DFT results

r²SCAN predicts that La in place of Ni at the interface of NiSi(101) on Si(111) (1.95×10¹⁴ per cm²) (remark: another sort of site lies lower; a lone dopant may differ; an idealized interface; this method failed its lab check) has a segregation energy (from the interior of NiSi) of -3.84 eV and a shift of the electron barrier (doped less clean) of -0.32 eV.